Task: estimate the r²SCAN+rVV10 result for orthorhombic Cs$_2$MnTiSe$_4$ (Fddd, no. 70).
Answer: calculated band gap 1.17 eV

Q: What does r2SCAN meta-GGA give for monoclinic BaSr$_2$Pd$_2$Cd$_2$ (C2/c, no. 15)?
A: The density of states within about 0.4 eV of the Fermi level is 0.487 states/eV per atom and the energy of mixing from Ba3Pd2Cd2 and Sr3Pd2Cd2 in the Immm structure is 4.385 meV/atom.

Q: What does r²SCAN+SOC give for TaFeNiRh (Pmmm)?
A: The orbital moments (spins along b, Ni) is 0.004 μB and the orbital moments (spins along b, Rh) is 0.007 μB.

Task: estimate the r2SCAN meta-GGA result for orthorhombic ZnNbN (Pmm2, no. 25).
Answer: magnetic moment 0.00 μB per atom

Task: estimate the r2SCAN meta-GGA result for Zn2SnSiN4 (I-4).
Answer: highest phonon frequency 882 cm-1, highest longitudinal phonon frequency at gamma 882 cm-1, mean phonon frequency 428 cm-1, Debye temperature of the mean phonon frequency 820 K, widest phonon gap 95 cm-1 and zero point energy 79.5 meV/atom

Task: estimate the r2SCAN meta-GGA result for tetragonal Th$_2$TlH$_4$ (I4/mcm, no. 140).
Answer: field gradient Vzz (H) 0.27 ×10²¹ V/m², field gradient's asymmetry (H) 0.17, quadrupole coupling size (H) 0.019 MHz and highest NQR line (H) 0.015 MHz

Q: What does r²SCAN+rVV10 give for a hexagonal Hf$_5$Si$_3$(10$\bar{1}$0)/tetragonal YSi$_2$(001) junction?
A: The work of separation is 3.56 J/m², the shortest distance across is 2.28 Å and the contact potential is -0.56 eV.

Q: What does HSE06+SOC give for electrons in the conduction band of orthorhombic Ca$_3$Al$_2$Si$_2$ (Immm, no. 71)?
A: The Seebeck coefficient at 300 K (doping 1e+18 per cm³) is 0 μV/K, the Seebeck coefficient at 300 K (doping 1e+19 per cm³) is 0 μV/K, the Seebeck coefficient at 300 K (doping 1e+20 per cm³) is 0 μV/K and the Seebeck coefficient at 300 K (doping 1e+21 per cm³) is 2 μV/K.

Q: What does r2SCAN meta-GGA give for monoclinic Y$_6$ZnSe$_3$S$_2$ (C2/m, no. 12)?
A: The quadrupole coupling size (S) is 0.894 MHz and the highest NQR line (S) is 0.450 MHz.

Q: What does r²SCAN+D3(BJ) give for rhombohedral Ta$_2$GaSe$_2$ (R$\bar{3}$m, no. 166) (+0.75% biaxial strain in the (0001) plane)?
A: The lattice constant a is 3.286 Å, the lattice constant c is 31.45 Å, the density is 9.984 g/cm³, the mean distance to the nearest neighbour is 2.588 Å, the shortest distance from Se to its first shell of neighbours is 2.543 Å and the longest distance from Se to its first shell of neighbours is 2.543 Å.

Q: What does r2SCAN meta-GGA give for orthorhombic Yb$_2$Cu$_2$Al (Immm, no. 71)?
A: The states at the Fermi level is 0.85 per eV per atom.

Task: estimate the r2SCAN meta-GGA result for orthorhombic Ba$_4$B$_{11}$O$_{20}$F (Cmc2$_1$, no. 36).
Answer: formation energy -2.90 eV per atom

Task: estimate the MS-PBEl result for InAg6Ga (P4/mmm).
Answer: volume 17.5 Å³ per atom

Task: estimate the r2SCAN meta-GGA result for orthorhombic Cs$_2$PbSb$_2$ (Ibam, no. 72).
Answer: formation energy -0.44 eV per atom

Task: estimate the HSE06 hybrid DFT result for tetragonal Al$_4$PSb$_3$ (I$\bar{4}$2m, no. 121).
Answer: calculated band gap 1.66 eV

Task: estimate the r2SCAN meta-GGA result for Pb2UO2(TeO3)3 (P21/c).
Answer: mean Bader basin volume (Pb) 22.4 Å³, mean Bader basin volume (U) 14.2 Å³, mean Bader basin volume (Te) 18.1 Å³ and mean Bader basin volume (O) 14.8 Å³

Task: estimate the r2SCAN meta-GGA result for La2YCu (P4mm).
Answer: plasma frequency 3.11 eV, rms Fermi velocity 3.39 ×10⁵ m/s, resistivity times mean free path 18.5 ×10⁻¹⁶ Ω m², lowest plasma frequency 1.33 eV, highest plasma frequency 3.69 eV and resistivity times mean free path along best axis 13.3 ×10⁻¹⁶ Ω m²

Q: What does r2SCAN meta-GGA give for ScNb5 (Cmmm)?
A: The volume is 18.8 Å³ per atom.

Q: What does r²SCAN+U give for orthorhombic CsBaMoF$_6$ (Imma, no. 74)?
A: The nearest neighbours (Mo–F) is 2.05 Å, the nearest neighbours (Ba–F) is 2.53 Å and the nearest neighbours (Cs–F) is 3.05 Å.

Task: estimate the r²SCAN+rVV10 result for rhombohedral Ba$_6$N$_2$Te$_3$ (R$\bar{3}$c, no. 167).
Answer: distance to the next valence band 0.00 eV

Q: What does r²SCAN+U+rVV10 give for cesium calcium manganese chloride (Cs2CaMnCl6) (Fm-3m, no. 225)?
A: The energy above hull is 0.0 meV/atom and the density is 3.34 g/cm³.

Task: estimate the r2SCAN meta-GGA result for W$_{0.64}$Ta$_{0.36}$ amorphous alloy (remark: a learned potential made the glass; some cells are partly ordered; this method failed its lab check).
Answer: total thermal conductivity (600 K) 11.1 W/(m K)

Task: estimate the r²SCAN+U result for rhombohedral NiPdF$_6$ (R$\bar{3}$, no. 148) (at 600 K).
Answer: lattice thermal conductivity 5.9 W/(m K), isotopically pure lattice thermal conductivity 5.9 W/(m K), lattice thermal conductivity in 100 nm grains 4.8 W/(m K), lattice thermal diffusivity 1.8 mm²/s, isochoric heat capacity 3.33 MJ/(m³ K) and heat capacity weighted anharmonic linewidth percent of frequency 4.4

Task: estimate the DFT (PBEsol) result for monoclinic Ag$_2$AsPSe$_2$ (P2$_1$/m, no. 11) (1 + 1 superlattice) (remark: doubtful: the average over energy may be far from the value at the Fermi level itself, and can even change the other way).
Answer: density of states within about 0.4 eV of the Fermi level 0.154 states/eV per atom